Simulation summary

r²SCAN+rVV10 gives BaYTe2F (P4/mmm) a barium phonon band centre of 59 cm⁻¹, an yttrium phonon band centre of 161 cm⁻¹, a tellurium phonon band centre of 88 cm⁻¹ and a fluorine phonon band centre of 232 cm⁻¹.

r²SCAN predicts that half-Heusler TiPdSn has a titanium phonon band centre of 212 cm⁻¹, a palladium phonon band centre of 155 cm⁻¹ and a tin phonon band centre of 143 cm⁻¹.

r²SCAN+rVV10 gives Ca3TeS2 (P-3m1) a calcium phonon band centre of 178 cm⁻¹, a tellurium phonon band centre of 105 cm⁻¹ and a sulfur phonon band centre of 204 cm⁻¹.

r²SCAN gives BaAu intermetallic (#62) a barium phonon band centre of 74 cm⁻¹ and a gold phonon band centre of 52 cm⁻¹.

r²SCAN+rVV10 predicts that C4H6O6Zn (#14) has a zinc phonon band centre of 165 cm⁻¹, a hydrogen phonon band centre of 1659 cm⁻¹, a carbon phonon band centre of 905 cm⁻¹ and an oxygen phonon band centre of 484 cm⁻¹.

r²SCAN+rVV10 gives Ba6SeS5 (#12) a barium phonon band centre of 89 cm⁻¹, a selenium phonon band centre of 116 cm⁻¹ and a sulfur phonon band centre of 175 cm⁻¹.

r²SCAN predicts that BaSiTeO6 (#149) has a barium phonon band centre of 98 cm⁻¹, a silicon phonon band centre of 484 cm⁻¹, a tellurium phonon band centre of 264 cm⁻¹ and an oxygen phonon band centre of 496 cm⁻¹.

r²SCAN predicts that Ag2Cu2TeO6 (C2/m) has a silver phonon band centre of 94 cm⁻¹, a copper phonon band centre of 197 cm⁻¹, a tellurium phonon band centre of 243 cm⁻¹ and an oxygen phonon band centre of 446 cm⁻¹.